According to r2SCAN+rVV10, silver plutonium chloride (Ag3PuCl6) (R-3, No. 148) has a separation of the two highest valence bands in the VBM spin channel of 0.13 eV and an energy separation between the spin-up and spin-down valence-band maxima of 1.17 eV.
At the r2SCAN level, Mn5B6 (Cmmm) shows an rms vibrational amplitude of Mn in the a direction at 298 K of 0.052 Å, an RMS atomic displacement (Mn, b axis, 298 K) of 0.050 Å, an rms displacement of Mn along c at 298 K of 0.053 Å, an rms vibrational amplitude of B in the a direction at 298 K of 0.057 Å, an RMS atomic displacement (B, b axis, 298 K) of 0.062 Å and an rms displacement of B along c at 298 K of 0.065 Å.
At the HSE06 level, SiRu2O6 (P-31m, No. 162) (remark: doubtful; without LO-TO splitting) shows a highest-frequency Γ mode without LO–TO splitting of 827 cm⁻¹.
According to r2SCAN+SOC, scandium platinum phosphide (ScPtP) (Pnma, No. 62) (remark: The undoped crystal's own electrons and holes change the coefficient by 10 μV/K or more up to 10²⁰ per cm³ at 300 K, up to 10²¹ at 600 K and up to 10²¹ at 900 K, and the second set's often at heavier doping and lower temperature too. Those values, of which some even have their sign reversed, hang on the overlap, and on giving electrons and holes the same relaxation time. r2SCAN can close a real gap. HSE06 gives these bands no gap) has a Seebeck coefficient S of the undoped material at room temperature of -4 uV/K, a Seebeck coefficient S of the undoped material at 600 K of -10 uV/K and a Seebeck coefficient S of the undoped material at 900 K of -15 uV/K.
According to r2SCAN, dititanium carbide (P42/mnm, No. 136) has an E_form of -0.73 eV/atom.
According to r2SCAN, the (100) surface of Ca2Pd6Ge (C2/m) (ending in CaPd2 over Pd) has a directionally averaged tensile surface stress of 1.1 N/m.
According to r2SCAN, cesium barium plutonium oxide (Cs2BaPu3O12) (P-1, No. 2) has an effective hole mass 11° away from the [1−10] direction of 7.9 m0 and an effective hole mass 16° away from the [11−1] direction of 30 m0.
According to r2SCAN, barium gold zinc phosphide (Ba3Au2Zn2P4) (P-3m1, No. 164) has a bulk modulus of 64 GPa.
At the r2SCAN level, Mg6AgAu3 intermetallic (P21/m, No. 11) shows a partial DOS of Ag 4d states at EF per eV and Ag atom of 0.024 and a partial DOS of Au 5d states at EF per eV and Au atom of 0.041.
According to r2SCAN, V2Ni2Pd (P4/mbm) has an average net Bader charge per V atom of 1.09 e, an average net Bader charge per Ni atom of -0.77 e and an average net Bader charge per Pd atom of -0.65 e.
According to r2SCAN, Pd2Cu3Au intermetallic (Cmmm, No. 65) has an atomic volume of 13.6 Å³/atom.
According to r2SCAN, Hf3SnC2 (P63/mmc) has a G-modulus of 119 GPa, a Young's modulus of 290 GPa, a transverse contraction ratio of 0.22, a density of 11.9 g/cc, a bulk modulus (K) of 170 GPa and an elastic anisotropy (universal index) of 0.01. In experiments on it, the density is 12.3 g/cm³ (theoretical density from lattice parameters).
At the r2SCAN with HSE06 band edges level, Co substituting for Sc (CoSc) in thortveitite (scandium pyrosilicate) shows a (0/−) defect level above the top of the valence band of 2.63 eV, a (0/−) defect level below the bottom of the conduction band of 3.76 eV and a (−/2−) defect level above the top of the valence band of 5.95 eV.
At the r2SCAN level, BaTi2PdAs4 (P-1) shows a density of 6.22 g/cc, a signed distance to the hull of all other phases (positive above) of 49 meV per atom, an E_coh of 4.32 eV/atom and an electronic density of states at the Fermi level N(EF) of 0.49 per eV per atom.
According to HSE06, Ce2InS5 (Pbam) has a maximum absolute local magnetic moment on Ce (atomic-sphere integration) of 0.90 μB and a maximum absolute local magnetic moment on S (atomic-sphere integration) of 0.43 μB.
At the r2SCAN level, Mo2Rh4Pt3 intermetallic (C2/m, No. 12) shows a Re(ε) at 633 nm of -17 and an imaginary part of the relative permittivity at 633 nm of 43.